Calculated properties

When LiHP2O6 in C2/c is calculated with r2SCAN, the volume of the unit cell is 473.2 Å³, the number of atoms in the cell is 40 and the volume per atom is 11.83 Å³.
We ran r2SCAN on In3AuNi2 in Cmmm and found that its volume of the unit cell is 225.0 Å³ and its number of formula units Z is 2.
We ran PBEsol on CdAg2GeTe4 in Fmm2 and found that its volume of the unit cell is 1001 Å³, its number of atoms in the cell is 32 and its volume per atom is 31.27 Å³.
When NiCoB2 in Pmn21 is calculated with PET-OMat-S (machine-learned potential), the volume of the unit cell is 63.08 Å³, the number of atoms in the cell is 8 and the volume per atom is 7.885 Å³.
We ran HSE06 on ZnSb2 in P43212 and found that its volume of the unit cell (Z = 8) is 756.2 Å³.
We ran r2SCAN on SnCd3Te4 in Pm-3m and found that its volume of the unit cell is 231.7 Å³ and its number of atoms in the cell is 8.
We ran PBEsol on sodalite-type MgO and found that its volume of the unit cell is 175.5 Å³ and its number of atoms in the cell is 12.
We ran MACE-MPA-0+D3(BJ) (machine-learned potential) on wurtzite AgBr in P63mc and found that its volume of the unit cell (4 atoms) is 120.4 Å³.
When Ir8Ge7B in Pm is calculated with r2SCAN, the volume of the unit cell (Z = 1) is 238.1 Å³.
When Ti2SeS in Pmc21 is calculated with LDA, the volume of the unit cell is 123.5 Å³ and the number of formula units Z is 2.
We ran r2SCAN+rVV10 on Fe2Nb in Fd-3m and found that its volume of the unit cell (24 atoms) is 324.5 Å³.
We ran LDA on AgLaMgP2 in P3m1 and found that its volume of the unit cell is 104.0 Å³ and its number of atoms in the cell is 5.